First-principles data

Calculations on Sc2Pt2Ge3 (Cmcm) with r²SCAN yield a states at Fermi level with spin-orbit coupling of 0.32 per eV per atom.
Calculations on CaMg2Pt2 (I4/mmm) with r²SCAN yield an interband ε2 (3 eV) of 10 and an interband ε2 (5 eV) of 3.7.
With r2SCAN + spin-orbit coupling, we obtain for TiCoPt (Cmcm) an orbital moments (spins along b, Co) of 0.048 μB and an orbital moments (spins along a, Pt) of 0.023 μB.
With r2SCAN+rVV10 with HSE06 band edges, we obtain for TiSi (210) on an AlGaN2 (110) [wurtzite (10-10)] substrate, lattice match 2 (remark: this method failed a lab check: a barrier's change between two metals on one substrate) an electron barrier of 1.86 eV and a hole barrier of 2.53 eV.
With r²SCAN, we obtain for the (110) surface of RuIrO4 (Cmmm) (ending in O over Ru) a work function of 5.72 eV.
With r2SCAN+U, we obtain for NiVO3 (P-1) a bulk modulus of 198 GPa.
With PBEsol+DMFT, we obtain for the BaRhPdSb2(100) surface (P4/nmm) (d_slab = 4.7 Å) a largest lasting moment of a d shell in the paramagnet of 0.063 μB, a largest instantaneous moment of a d shell of 1.166 μB and a mass enhancement of the quasiparticles of 1.054.
Calculations on NaMnSi2O6 clinopyroxene with r2SCAN+U yield a mean electron effective mass of 1.90 electron masses.
Calculations on a rhombohedral GeTe (11-20)/rhombohedral LaAlO3 (11-20) junction with r2SCAN+rVV10 yield a work of separation of 0.62 J/m², a shortest distance across of 1.97 Å and an interface dipole of 0.69 eV.
With r2SCAN+rVV10, we obtain for a-Si0.45Te0.55 (remark: a learned potential made the glass) a density of 4.163 g/cm³, a Young's modulus of 23.748 GPa, a mean coordination of 2.903, a mean bond length of 2.499 Å and a formation energy of 0.047 eV/atom.
Calculations on La4Rh7Bi6 (Im-3m) with r²SCAN yield a resistivity rise at 300 K of 0.34 % per K, a resistivity at 77 K of 23 μΩ cm, a resistivity of 8nm wire along best of three axes at 300 K of 130 μΩ cm, a current weighted mean free path at 300 K of 2.5 nm, a Drude lifetime at 300 K of 7.4 fs and an electronic thermal conductivity by Wiedemann Franz at 300 K of 6.9 W/(m K).
With HSE06+D3, we obtain for CaWO4 (I41/a) a bulk modulus of 86 GPa. Experiment gives it a bulk modulus of 77.28 GPa (tetragonal, 295 K, Hill average of measured adiabatic single-crystal elastic constants).